DFT (r2SCAN) run on (101) tetragonal NbPt2Zn surface [P4/mmm], terminated by half a plane of Zn, with Pt beneath finished: surface energy = 2.1 J/m²
DFT (r2SCAN) run on orthorhombic ZrTiC [Pmmn] finished: shear modulus = 86.0 GPa, Young's modulus = 213 GPa, Poisson ratio = 0.24, density = 5.46 g/cm³, hydrostatic bulk modulus = 129 GPa, universal anisotropy index = 0.54
r²SCAN with spin–orbit coupling run on monoclinic Ca2Bi2O2Se3 [C2/m] finished: valence spin splitting = 0.00 meV, valence spin splitting coefficient α = 0.00 eV Å, conduction spin splitting = 0.00 meV, conduction spin splitting coefficient α = 0.00 eV Å
DFT (r2SCAN) run on tetragonal Sc4Ge2C [I4/mmm] finished: sunlight absorbed by an opaque piece = 53 %, daylight through a 10 nm film = 25 %, width of hyperbolic range = 0.00 eV, mean interband ε2 from 800 to 2500 nm = 19
DFT (r2SCAN) run on keutschite (AgCu2AsS4) finished: largest shear thickness coupling k2 = 1.3 %, largest clamped film e31f = 0.23 C/m², largest harvesting figure = 0.4 GPa
DFT (r2SCAN) run on tetragonal MgCu5Ge2 [P4/mmm] finished: mean Bader basin volume (Mg) = 5.3 Å³, mean Bader basin volume (Cu) = 13.1 Å³, mean Bader basin volume (Ge) = 17.8 Å³
r²SCAN+rVV10 shifted to the HSE06 gap run on C4H4O4 [Pc] finished: refractive index at long wavelengths = 1.69, electronic permittivity = 2.86, refractive index at 589 nm = 1.72, birefringence at long wavelengths = 0.483, birefringence at 589 nm = 0.536, Abbe number = 28
DFT (r2SCAN) run on zinc-blende SiGe [F-43m], C on Si's site next to a vacancy of Si, an ordered alloy (remark: C_Si–v_Si(-2) can rearrange into a lower defect; C_Si–v_Si can rearrange into a lower defect; C_Si(0) can rearrange into a lower defect) finished: binding energy (positive if they attract) (C_Si(0) + v_Si(-2) → C_Si–v_Si(-2)) = 0.24 eV
DFT (r2SCAN) run on Pd5AuP [P4/mmm] finished: bulk modulus = 173 GPa
DFT (r2SCAN) run on Ho2Cr2C3 [C2/m] finished: mean Bader basin volume (Ho) = 15.2 Å³, mean Bader basin volume (Cr) = 10.7 Å³, mean Bader basin volume (C) = 13.6 Å³
DFT (r2SCAN) run on Sc4CuGa3 [R-3m] finished: bulk modulus = 88 GPa
DFT (r2SCAN) run on Zn3HfSnO7 [I4mm] finished: volume = 13 Å³ per atom
DFT (r2SCAN) run on tetragonal cobalt thiogallate [I-42m] finished: Curie Weiss temperature = -57 K
r²SCAN+rVV10 run on rhombohedral Tl6PbBr8 [R-3] finished: nearest neighbours (Pb–Br) = 3.01 Å, nearest neighbours (Tl–Br) = 3.24 Å
DFT (r2SCAN) run on MgPdAuIn [F-43m] finished: interband ε2 (0.5 eV) = 53, interband ε2 (0.75 eV) = 24, interband ε2 (1 eV) = 7.5, interband ε2 (1.25 eV) = 3.6, interband ε2 (1.5 eV) = 2.1, interband ε2 (2 eV) = 3.7
r²SCAN+rVV10 run on (111) monoclinic Y4CuTe2Se surface [P2/m], Y-terminated, with Y and CuTe2Se beneath finished: surface energy = 0.8 J/m²
derived from diffusion Monte Carlo on cohesion (with LDA's fixed nodes) and from the RPA on formation and cohesion (on r²SCAN's orbitals) run on SrAl2As2O7 [R-3] finished: shortfall of the RPA's cohesive energy = 0.23 eV per atom
r²SCAN+rVV10 run on (101) monoclinic USb2O6 surface [C2/m], terminated by O (out of SbO2), with O, SbO (out of SbO2) and U beneath finished: outer atoms move out from slab middle (O) = -0.12 Å
hybrid DFT (HSE06) run on monoclinic Rb3ScSb2Te6 [C2/m] finished: calculated band gap = 1.7 eV
r²SCAN+rVV10 run on hexagonal CoGa2Se3 [P63/mmc] finished: density = 5.64 g/cm³, energy above competing phases = 166 meV/atom, cohesive energy = 3.61 eV/atom, states at Fermi level = 0.16 per eV per atom
r²SCAN with HSE06 band edges run on orthorhombic CuInHfS4 [Imma], antisite Cu on the In sublattice (CuIn) finished: transition level above valence band (-1/-2) = 1.05 eV, transition level below conduction band (-1/-2) = 0.25 eV
r²SCAN with HSE06's shift run on glassy Si27Se73 (remark: a learned potential made the glass) finished: refractive index at 1550 nm = 2.149
r²SCAN+rVV10 run on monoclinic Y6Sb3PSe2 [C2/m] finished: width of hyperbolic range = 0.00 eV, mean interband ε2 from 800 to 2500 nm = 3.4
DFT (r2SCAN) run on rhombohedral Co3NiAlGe3 [R3] finished: bulk modulus = 184 GPa